First-principles data

AlIrTiSr (F-43m, No. 216) was studied in B1WC, where its theoretical smallest direct gap equals 1.462 eV, its shear modulus (Hill average) equals 15.69 GPa, its Young's modulus (Hill average) equals 45.16 GPa, its elastic constant C11 equals 189.4 GPa, its elastic constant C12 equals 91.52 GPa and its elastic constant C44 equals 5.49 GPa.